First-principles data

[DFT (r2SCAN)] ErTiSi [P4/nmm]: energy above hull = 0.0 meV/atom, states at Fermi level = 0.41 per eV per atom, unenhanced Sommerfeld coefficient = 2.91 mJ/(mol K²), density = 6.70 g/cm³, net moment without 4f moments = 0.48 μB per formula unit
[DFT (r2SCAN)] Mn2Fe3Ge [I41/amd]: energy above hull = 85 meV/atom, cohesive energy = 4.07 eV/atom, states at Fermi level = 0.52 per eV per atom, unenhanced Sommerfeld coefficient = 7.32 mJ/(mol K²), density = 7.84 g/cm³
[r2SCAN+rVV10] Sr2OTe [P4/nmm]: vibrational entropy (50 K) = 20.8 J/(mol K), vibrational entropy (100 K) = 56.8 J/(mol K), vibrational entropy (200 K) = 110.0 J/(mol K), vibrational entropy (298 K) = 145.6 J/(mol K), vibrational entropy (600 K) = 212.8 J/(mol K), vibrational entropy (1000 K) = 263.2 J/(mol K)
[DFT (r2SCAN)] LaAuGaAl2 [Imm2]: energy above hull = 31 meV/atom, cohesive energy = 4.18 eV/atom, states at Fermi level = 0.24 per eV per atom, unenhanced Sommerfeld coefficient = 2.85 mJ/(mol K²), density = 7.37 g/cm³, formation energy with spin-orbit coupling = -0.727 eV/atom
[DFT (r2SCAN)] Pd5Ag2Sn [I4/mmm]: energy above hull = 0.0 meV/atom, cohesive energy = 3.98 eV/atom, states at Fermi level = 0.16 per eV per atom, unenhanced Sommerfeld coefficient = 3.12 mJ/(mol K²), density = 11.23 g/cm³, formation energy with spin-orbit coupling = -0.293 eV/atom
[DFT (r2SCAN)] Mn15Co4Ga [P4/mmm]: energy above hull = 82 meV/atom, cohesive energy = 3.60 eV/atom, states at Fermi level = 0.76 per eV per atom, unenhanced Sommerfeld coefficient = 35.8 mJ/(mol K²), density = 7.07 g/cm³
[PBEsol+DMFT] TiBiSe2 [P-6m2], (11-20)-oriented surface, 5.2-Å-thick slab: electronic heat capacity coefficient γ = 3.956 mJ/(mol K²)
[DFT (r2SCAN)] Sc5AuGa4 [P4/mmm]: energy above hull = 42 meV/atom, cohesive energy = 4.17 eV/atom, states at Fermi level = 0.51 per eV per atom, unenhanced Sommerfeld coefficient = 11.9 mJ/(mol K²), density = 6.18 g/cm³, formation energy with spin-orbit coupling = -0.684 eV/atom
[DFT (r2SCAN)] TiAl3 [I4/mmm]: isochoric heat capacity (50 K) = 6.4 J/(mol K), isochoric heat capacity (100 K) = 35.6 J/(mol K), isochoric heat capacity (200 K) = 73.6 J/(mol K), isochoric heat capacity (298 K) = 86.4 J/(mol K), isochoric heat capacity (600 K) = 96.4 J/(mol K), isochoric heat capacity (1000 K) = 98.4 J/(mol K)
[PBEsol+DMFT] TaRu5Si4 [P4/mmm], at 8 GPa: electronic heat capacity coefficient γ = 8.26 mJ/(mol K²)
[DFT (r2SCAN)] Cr2Rh5 [C2/c]: energy above hull = 46 meV/atom, cohesive energy = 4.99 eV/atom, states at Fermi level = 1.08 per eV per atom, unenhanced Sommerfeld coefficient = 17.78 mJ/(mol K²), density = 10.83 g/cm³
[DFT (r2SCAN)] HfTa2Mo [P4/mmm]: energy above hull = 91 meV/atom, cohesive energy = 7.00 eV/atom, states at Fermi level = 1.21 per eV per atom, unenhanced Sommerfeld coefficient = 11.36 mJ/(mol K²), density = 14.39 g/cm³, formation energy with spin-orbit coupling = -0.033 eV/atom
[DFT (r2SCAN)] Rb2UO2Cl4·2H2O [P-1]: vibrational entropy (50 K) = 84 J/(mol K), vibrational entropy (100 K) = 192 J/(mol K), vibrational entropy (200 K) = 352 J/(mol K), vibrational entropy (298 K) = 462 J/(mol K), vibrational entropy (600 K) = 675 J/(mol K), vibrational entropy (1000 K) = 842 J/(mol K)
[PBEsol+DMFT] PdSi2 [Fm-3m], in the unit cell of PdAl2: electronic heat capacity coefficient γ = 2.247 mJ/(mol K²)
[DFT (r2SCAN)] Sr2PtCu3 [Pmm2]: energy above hull = 60 meV/atom, cohesive energy = 3.80 eV/atom, states at Fermi level = 0.35 per eV per atom, unenhanced Sommerfeld coefficient = 4.98 mJ/(mol K²), density = 7.00 g/cm³, formation energy with spin-orbit coupling = -0.286 eV/atom
[PBEsol, harmonic] CoBe [Pm-3m]: ratio of the lowest phonon gap's upper edge to its lower (1 if there is no gap) by PBEsol = 1.76, zero-point energy by PBEsol = 66.7 meV per atom, vibrational entropy at 298 K by PBEsol = 36.0 J/(mol K), harmonic heat capacity per volume at 298 K by PBEsol = 3.752 MJ/(m³·K)
[PBEsol+DMFT at 600 K with a fixed double counting] LiMnC [P4/nmm], double counting: fixed, bands: pbesol, kelvin: 600: magnetic ions' share of the states at the poorer edge of the gap by DMFT, taken as 0 if there is no gap or a wide band sets it = 0.00 %, electronic heat capacity coefficient by DMFT = 20.1 mJ/(mol K²)
[DFT (r2SCAN)] SrBiSbO6 [P-31c]: vibrational entropy (50 K) = 18.0 J/(mol K), vibrational entropy (100 K) = 55.8 J/(mol K), vibrational entropy (200 K) = 129.6 J/(mol K), vibrational entropy (298 K) = 191.7 J/(mol K), vibrational entropy (600 K) = 327.6 J/(mol K), vibrational entropy (1000 K) = 437.4 J/(mol K)
[DFT (r2SCAN)] Ti3O [P312]: energy above hull = 10 meV/atom, cohesive energy = 5.74 eV/atom, states at Fermi level = 0.52 per eV per atom, unenhanced Sommerfeld coefficient = 4.92 mJ/(mol K²), density = 4.90 g/cm³
[DFT (r2SCAN)] CaLaPd4Ge2 [P-6m2]: energy above hull = 94 meV/atom, cohesive energy = 4.53 eV/atom, states at Fermi level = 0.55 per eV per atom, unenhanced Sommerfeld coefficient = 10.32 mJ/(mol K²), density = 7.74 g/cm³
[DFT (r2SCAN)] GaRh5S8 [F-43m]: energy above hull = 51 meV/atom, cohesive energy = 4.44 eV/atom, states at Fermi level = 0.48 per eV per atom, unenhanced Sommerfeld coefficient = 16.0 mJ/(mol K²), density = 5.74 g/cm³
[DFT-PBEsol] Sr2Pd [Fm-3m]: lowest optical phonon at the zone centre (negative if imaginary) = 100.8 cm⁻¹, heat capacity at constant pressure at 300 K = 75.27 J/(mol K), entropy at 298.15 K = 144.00 J/(mol K)
[DFT (r2SCAN)] CaY2Ir9 [R-3m]: energy above hull = 34 meV/atom, cohesive energy = 6.75 eV/atom, states at Fermi level = 0.87 per eV per atom, unenhanced Sommerfeld coefficient = 24.5 mJ/(mol K²), density = 15.34 g/cm³, formation energy with spin-orbit coupling = -0.556 eV/atom
[DFT (r2SCAN)] Sr4Cu [I4/m]: energy above hull = 100 meV/atom, cohesive energy = 2.15 eV/atom, states at Fermi level = 0.88 per eV per atom, unenhanced Sommerfeld coefficient = 10.40 mJ/(mol K²), density = 3.18 g/cm³